| Compound | Symmetry | Method | Result |
|---|---|---|---|
| MgAlGe | P4/nmm | r2SCAN | cell volume V (6 atoms) 110.8 Å³; volume per atom 18.47 Å³ |
| ZrTe₂ | R-3m | rVV10 | unit cell volume (hexagonal axes) 573.6 Å³; number of atoms in the cell 18 |